## C$_8$H$_{10}$KNO$_6$S (P-1, No. 2)
r2SCAN+rVV10 shifted to the HSE06 gap results
refractive index at long wavelengths: 1.69
electronic permittivity: 2.84
refractive index at 589 nm: 1.72
birefringence at long wavelengths: 0.311
birefringence at 589 nm: 0.358
Abbe number: 26

## SrHgCd2F8 (Pmmm)
r2SCAN shifted to the HSE06 gap results
refractive index at long wavelengths: 1.60
electronic permittivity: 2.56
refractive index at 589 nm: 1.62
birefringence at long wavelengths: 0.004
birefringence at 589 nm: 0.005
Abbe number: 54